Calculated properties

Formula & Symmetry & Theory & Result \\
\hline
zircon-type ytterbium orthovanadate & - & optB86b-vdW & unit cell volume (Z = 4) 313.7 Å³ \\
monoclinic MgZnSiGeO6 & Cm, monoclinic & r2SCAN & cell volume 174.5 Å³; number of atoms in the cell 20 \\
trigonal HfZrNbN3 & P3m1, trigonal & r2SCAN & unit cell volume 68.75 Å³; number of formula units Z 1; volume per atom 11.46 Å³ \\
rhombohedral MgLa3Zn4 & R-3m, rhombohedral & PBEsol & volume of the conventional unit cell (hexagonal axes, 24 atoms) 565.2 Å³ \\
tetragonal MnFeNi6 & P4/mmm, tetragonal & PBEsol & unit-cell volume (Z = 1) 85.73 Å³ \\
cubic Li6SbH2I & Fm-3m, cubic & r2SCAN+rVV10 & volume of the unit cell (Z = 4) 599.2 Å³ \\
rhombohedral BaRu2Cd & R-3m, rhombohedral & r2SCAN & unit cell volume (hexagonal axes) 313.8 Å³; number of formula units Z 3 \\
orthorhombic Zr3NbMoMnGe3 & Pmn21, orthorhombic & r2SCAN & unit cell volume 322.2 Å³; number of formula units Z 2 \\
monoclinic Tl3CrO4 & P21, monoclinic & r2SCAN+U & volume of the conventional unit cell (16 atoms) 337.6 Å³ \\
BSbO4 & F-43m & MS0 & unit-cell volume 438.6 Å³; number of atoms in the cell 24 \\
orthorhombic KMnScSe3 & Cmcm, orthorhombic & r2SCAN+rVV10 & volume of the unit cell (Z = 4) 605.3 Å³ \\
monoclinic Sr2FeSbO6 & C2/m, monoclinic & PBE+U & cell volume 257.6 Å³; number of atoms in the cell 20 \\